Computed values

| crystal | symmetry | case | theory | remark | E_vac − E_VBM [eV] |
|---|---|---|---|---|---|
| KPrF4 | Pnma | (001) surface, ending in K over F, from the bulk band edges | r²SCAN | 4f levels left out | 7.14 |